Simulation summary

1. Y2InGe2(100) slab [P4/mbm]: r²SCAN vacuum work function 3.82 eV
2. Pd6Sb2P(10-10) slab [P-62m], 18.0 Å thick: PBEsol vacuum work function 4.67 eV
3. MgPt2Ni(100) slab [I4/mmm], 5.9 Å thick: HSE06 vacuum work function 4.52 eV
4. MnAl2Ge(001) slab [Cmcm], 7.9 Å thick: PBEsol vacuum work function 3.70 eV
5. Co2NiAl5(100) slab [I4mm], 4.0 Å thick: HSE12 vacuum work function 4.45 eV
6. Mg3Rh4Al(01-18) slab [R-3m]: r²SCAN vacuum work function 4.39 eV
7. ordered Ta0.5Nb0.5Mn(001) slab [P4/mmm], top layer Nb, then Mn: r²SCAN vacuum work function 4.34 eV
8. La2InSi2(010) slab [Pbam], top layer La, then Si: r²SCAN vacuum work function 2.65 eV
9. V9Ir [C2/m], (110) surface, 7.9 Å film: r2SCAN+SOC vacuum work function 4.22 eV
10. Ti4CO5(001) slab [C2/m], top layer a half-occupied layer of O, then O and Ti: r2SCAN+U vacuum work function 4.79 eV
11. Mg3Ir3Si8(100) slab [F-43m], top layer a half-occupied layer of Mg, then 4 Si: r²SCAN vacuum work function 4.48 eV
12. W6Fe7(0001) slab [R-3m], top layer W, then Fe: r²SCAN vacuum work function 4.65 eV